Simulation summary

[r²SCAN] Ca5Ga2P4 (Cmce, orthorhombic), 8 GPa: density of states within about 0.4 eV of the Fermi energy = 0.170 states/eV per atom
[r²SCAN] Fe3NiAs4 (Pm, monoclinic) (remark: metallic, and in good metals electrons carry most of the heat): Pugh's ductility index (B/G) = 1.30, P-wave velocity VP = 5.11 km s⁻¹, shear wave velocity = 3.15 km s⁻¹, Debye velocity = 3.47 km s⁻¹, characteristic Debye temperature Θ = 429 K, κph,min = 1.1 W/(m K)
[r2SCAN+rVV10 with HSE06 band edges] YSbSe3 (P2_1/m, monoclinic), Sb_Se, 2e site, x = 0.42, y = 0.25, z = 0.34, in the growth limit that most favours the defect: defect formation energy ΔHD,q (q = +1, EF = EV) = 1.35 eV, defect formation energy ΔHD,q (q = 0, EF = EV) = 1.31 eV, defect formation energy ΔHD,q (q = -1, EF = EV) = 1.75 eV
[r²SCAN] cobalt-hafnium-molybdenum-boron metallic glass (73 at.% Co, 13 at.% Hf, 8 at.% Mo and 6 at.% B) (remark: a learned potential made the glass; this method failed its lab check): lattice thermal conductivity at 300 K = 0.68 W/(m K)